Q: What does PBEsol give for Ca₂Cr₂O₅ (Pbam, No. 55) (remark: not the ground state)?
A: The volume of the conventional unit cell is 205.1 Å³ and the number of atoms in the cell is 18.

Q: What does r2SCAN give for Zr₃CoNiIrAl₃ (P-6, No. 174)?
A: The volume of the conventional unit cell (9 atoms) is 146.7 Å³.

Q: What does PET-OMAD-S (machine-learned potential) give for corundum-type indium oxide (R-3c, No. 167)?
A: The volume of the conventional unit cell (hexagonal axes, 30 atoms) is 383.5 Å³ and the volume per atom is 12.78 Å³.

Q: What does PBEsol give for Hg2Mg5S4Se3 (R3m)?
A: The volume of the conventional unit cell (hexagonal axes, Z = 3) is 1045 Å³.

Task: estimate the PET-MAD-S 1.6 (machine-learned potential) result for Al3NP2 (P-4m2).
Answer: volume of the conventional unit cell 198.3 Å³ and number of atoms in the cell 12

Task: estimate the r2SCAN result for Na2CrO4 (Fd-3m).
Answer: volume of the conventional unit cell (Z = 8) 688.2 Å³ and volume per atom 12.29 Å³

Q: What does r2SCAN+rVV10 give for K2ErYTe4 (P2/m)?
A: The volume of the conventional unit cell is 276.9 Å³ and the number of atoms in the cell is 8.

Q: What does PBEsol give for Hf3TaNi2 (Fmm2)?
A: The volume of the conventional unit cell (24 atoms) is 399.2 Å³.

Q: What does GFN1-xTB (tight binding) give for 4H-Cu (P63/mmc)?
A: The volume of the conventional unit cell (4 atoms) is 55.92 Å³ and the volume per atom is 13.98 Å³.

Task: estimate the revPBE result for In₄AlN₃Sb₂ (R3m, No. 160).
Answer: volume of the conventional unit cell (hexagonal axes, Z = 3) 633.5 Å³

Task: estimate the r2SCAN result for KNa₃H₄ (Pm-3m, No. 221).
Answer: volume of the conventional unit cell 131.0 Å³ and number of formula units Z 1

Task: estimate the r2SCAN result for Ca₃GeO (Pnma, No. 62).
Answer: volume of the conventional unit cell 417.4 Å³ and number of formula units Z 4